DFT (PBEsol) gives orthorhombic NiGe (Pnma, no. 62) a unit cell volume of 104.9 Å³ and a number of formula units Z of 4.
hybrid DFT (HSE06) gives orthorhombic HfW2Si6 (C222, no. 21) a unit cell volume of 253.9 Å³ and a number of formula units Z of 2.
vdW-DF3-opt1 gives hexagonal Cu5In (P-62m, no. 189) a unit cell volume (Z = 1) of 77.09 Å³.
DFT (r2SCAN) gives cubic HfAuIn (F-43m, no. 216) a unit cell volume (12 atoms) of 264.6 Å³ and a volume per atom of 22.05 Å³.
optB88-vdW gives zircon-type LuPO4 a unit cell volume (Z = 4) of 278.7 Å³.
DFT (r2SCAN) predicts that orthorhombic HfZr3Rh4Cu4Zn4 (I222, no. 23) has a unit cell volume of 482.0 Å³ and a number of formula units Z of 2.
DFT (PBEsol) predicts that orthorhombic Hf2NbVO8 (Cmm2, no. 35) has a unit cell volume (Z = 2) of 278.5 Å³.
Stillinger-Weber (force field) gives monoclinic Zn7Hg2S3Te6 (Cm, no. 8) a unit cell volume (36 atoms) of 953.9 Å³.
DFT (PBEsol) gives tetragonal Ba4Na4Se3SF4 (I4mm, no. 107) a unit cell volume (32 atoms) of 741.1 Å³.
DFT (PBE) gives cubic BaCaTiZrO6 (F-43m, no. 216) a unit cell volume of 538.7 Å³ and a number of atoms in the cell of 40.
DFT (PBEsol) gives tetragonal LaCuZnGe2 (I-4m2, no. 119) a unit cell volume (Z = 2) of 182.7 Å³.
DFT (PBEsol) gives orthorhombic FeIr2NbO8 (Imm2, no. 44) a unit cell volume (24 atoms) of 249.1 Å³.